DFT results

* LiFeO$_{2}$ (lithium iron(III) oxide) in Pna2$_{1}$: r2SCAN+U, with HSE06's ε∞ piezoelectric voltage coefficient g$_{33}$ along the direction of its maximum 112.3 mV m/N, highest piezoelectric coupling k² for thickness-longitudinal vibration 6.1 %, k²_max (thickness-shear mode) 7.5 %, highest thin-film figure of merit for energy harvesting (e31,f²/ε) 5.9 GPa